Calculated properties

[r2SCAN+rVV10] tetragonal Ag4SiTe5 (I4): electric field gradient Vzz at Ag = 3.72 ×10²¹ V/m², EFG asymmetry parameter η at the Ag site = 0.22, electric field gradient Vzz at Si = 0.80 ×10²¹ V/m², EFG asymmetry parameter η at the Si site = 0.00
[r2SCAN+rVV10] monoclinic Tl3Np2VSe6 (C2/m): electric field gradient Vzz at V = 1.90 ×10²¹ V/m², EFG asymmetry parameter η at the V site = 0.72, magnitude of e²qQ/h at the V site = 2.39 MHz, highest nuclear quadrupole resonance frequency of vanadium = 0.484 MHz
[r2SCAN+rVV10] C10H18CaO5 (P-1): electric field gradient Vzz at Ca = -2.05 ×10²¹ V/m², EFG asymmetry parameter η at the Ca site = 0.99, magnitude of e²qQ/h at the Ca site = 2.02 MHz, highest nuclear quadrupole resonance frequency of calcium = 0.387 MHz
[r2SCAN+rVV10] orthorhombic C9H13NO3S2 (Pmn21): electric field gradient Vzz at N = 0.96 ×10²¹ V/m², EFG asymmetry parameter η at the N site = 0.29, magnitude of e²qQ/h at the N site = 0.474 MHz, highest nuclear quadrupole resonance frequency of nitrogen = 0.391 MHz
[DFT (r2SCAN)] orthorhombic La2CuZn5 (Cmcm): electric field gradient Vzz at Cu = 6.54 ×10²¹ V/m², EFG asymmetry parameter η at the Cu site = 0.27, magnitude of e²qQ/h at the Cu site = 34.8 MHz, highest nuclear quadrupole resonance frequency of copper = 17.6 MHz
[r2SCAN+rVV10] monoclinic C8H6MoO3 (P21/c): electric field gradient Vzz at Mo = 2.51 ×10²¹ V/m², EFG asymmetry parameter η at the Mo site = 0.77, magnitude of e²qQ/h at the Mo site = 1.33 MHz, highest nuclear quadrupole resonance frequency of molybdenum = 0.367 MHz
[DFT (r2SCAN)] Sr2Rh2As2N (C2/m): electric field gradient Vzz at As = -3.02 ×10²¹ V/m², EFG asymmetry parameter η at the As site = 0.43, magnitude of e²qQ/h at the As site = 22.7 MHz, highest nuclear quadrupole resonance frequency of arsenic = 11.7 MHz, electric field gradient Vzz at N = 2.63 ×10²¹ V/m², EFG asymmetry parameter η at the N site = 0.80
[DFT (r2SCAN)] SrMgBe2F8 (C2/m): electric field gradient Vzz at Sr = -7.87 ×10²¹ V/m², EFG asymmetry parameter η at the Sr site = 0.39, magnitude of e²qQ/h at the Sr site = 58.1 MHz, highest nuclear quadrupole resonance frequency of strontium = 9.55 MHz, electric field gradient Vzz at Mg = -1.71 ×10²¹ V/m², EFG asymmetry parameter η at the Mg site = 0.36
[DFT (r2SCAN)] Ba3Mg2Cu2P4 (P-3m1): electric field gradient Vzz at Mg = 0.34 ×10²¹ V/m², EFG asymmetry parameter η at the Mg site = 0.00, magnitude of e²qQ/h at the Mg site = 1.66 MHz, highest nuclear quadrupole resonance frequency of magnesium = 0.497 MHz, electric field gradient Vzz at Cu = 11.8 ×10²¹ V/m², EFG asymmetry parameter η at the Cu site = 0.00
[r2SCAN+U] orthorhombic AgCoPtO4 (Imma): electric field gradient Vzz at Ag = 7.15 ×10²¹ V/m², EFG asymmetry parameter η at the Ag site = 0.99, electric field gradient Vzz at Co = 3.15 ×10²¹ V/m², EFG asymmetry parameter η at the Co site = 0.05, magnitude of e²qQ/h at the Co site = 31.9 MHz, highest nuclear quadrupole resonance frequency of cobalt = 6.84 MHz
[DFT (r2SCAN)] Ca6Sb2ON (Fm-3m): electric field gradient Vzz at N = 0.00 ×10²¹ V/m²
[r2SCAN+U] rhombohedral Li2SrMnCl6 (R3): electric field gradient Vzz at Sr = 2.02 ×10²¹ V/m², EFG asymmetry parameter η at the Sr site = 0.00, magnitude of e²qQ/h at the Sr site = 14.9 MHz, highest nuclear quadrupole resonance frequency of strontium = 2.48 MHz, electric field gradient Vzz at Mn = 0.21 ×10²¹ V/m², EFG asymmetry parameter η at the Mn site = 0.00
[DFT (r2SCAN)] Sc4MgZn5 (P4/mmm): electric field gradient Vzz at Mg = -0.70 ×10²¹ V/m², EFG asymmetry parameter η at the Mg site = 0.00, magnitude of e²qQ/h at the Mg site = 3.37 MHz, highest nuclear quadrupole resonance frequency of magnesium = 1.01 MHz
[DFT (r2SCAN)] tetragonal Ti3Mn2Al (P4/mmm): electric field gradient Vzz at Mn = 2.01 ×10²¹ V/m², EFG asymmetry parameter η at the Mn site = 0.00, magnitude of e²qQ/h at the Mn site = 16.0 MHz, highest nuclear quadrupole resonance frequency of manganese = 4.80 MHz, electric field gradient Vzz at Al = -0.81 ×10²¹ V/m², EFG asymmetry parameter η at the Al site = 0.00
[DFT (r2SCAN)] tetragonal TiPd9Sn2 (P4/mmm): electric field gradient Vzz at Ti = 0.62 ×10²¹ V/m², EFG asymmetry parameter η at the Ti site = 0.00, magnitude of e²qQ/h at the Ti site = 3.70 MHz, highest nuclear quadrupole resonance frequency of titanium = 0.793 MHz, electric field gradient Vzz at Sn = 0.64 ×10²¹ V/m², EFG asymmetry parameter η at the Sn site = 0.00
[r2SCAN+rVV10] orthorhombic LaSiBi (Cmcm): electric field gradient Vzz at Bi = 76.2 ×10²¹ V/m², EFG asymmetry parameter η at the Bi site = 0.06, magnitude of e²qQ/h at the Bi site = 778 MHz, highest nuclear quadrupole resonance frequency of bismuth = 130 MHz
[DFT (r2SCAN)] monoclinic Ba2Au6SnSb (C2/m): electric field gradient Vzz at Sb = 23.1 ×10²¹ V/m², EFG asymmetry parameter η at the Sb site = 0.60, magnitude of e²qQ/h at the Sb site = 303 MHz, highest nuclear quadrupole resonance frequency of antimony = 85.7 MHz
[r2SCAN+U] monoclinic Ac2NiScO6 (C2/m): electric field gradient Vzz at Ni = -6.64 ×10²¹ V/m², EFG asymmetry parameter η at the Ni site = 0.01, magnitude of e²qQ/h at the Ni site = 26.0 MHz, highest nuclear quadrupole resonance frequency of nickel = 13.0 MHz, electric field gradient Vzz at Sc = -2.62 ×10²¹ V/m², EFG asymmetry parameter η at the Sc site = 0.36
[r2SCAN+rVV10] tetragonal UOCl4 (I4/m): electric field gradient Vzz at Cl = 6.06 ×10²¹ V/m², EFG asymmetry parameter η at the Cl site = 0.10, magnitude of e²qQ/h at the Cl site = 12.0 MHz, highest nuclear quadrupole resonance frequency of chlorine = 5.99 MHz
[DFT (r2SCAN)] orthorhombic LaRhC2 (Amm2): electric field gradient Vzz at C = -3.80 ×10²¹ V/m², EFG asymmetry parameter η at the C site = 0.54
[DFT (r2SCAN)] rhombohedral Sc3Ni8Zn (R3m): electric field gradient Vzz at Zn = -0.19 ×10²¹ V/m², EFG asymmetry parameter η at the Zn site = 0.00, magnitude of e²qQ/h at the Zn site = 0.560 MHz, highest nuclear quadrupole resonance frequency of zinc = 0.168 MHz
[DFT (r2SCAN)] orthorhombic YZrCu (Cmcm): electric field gradient Vzz at Cu = -0.49 ×10²¹ V/m², EFG asymmetry parameter η at the Cu site = 0.88, magnitude of e²qQ/h at the Cu site = 2.61 MHz, highest nuclear quadrupole resonance frequency of copper = 1.46 MHz
[r2SCAN+rVV10] triclinic C11H8BrN3O (P-1): electric field gradient Vzz at O = -15.4 ×10²¹ V/m², EFG asymmetry parameter η at the O site = 0.19, magnitude of e²qQ/h at the O site = 9.54 MHz, highest nuclear quadrupole resonance frequency of oxygen = 2.84 MHz, electric field gradient Vzz at Br = 73.8 ×10²¹ V/m², EFG asymmetry parameter η at the Br site = 0.05
[r2SCAN+U] Li2V3Si3O10 (C2/c): electric field gradient Vzz at Li = 0.137 ×10²¹ V/m², EFG asymmetry parameter η at the Li site = 0.89, magnitude of e²qQ/h at the Li site = 0.133 MHz, highest nuclear quadrupole resonance frequency of lithium = 0.075 MHz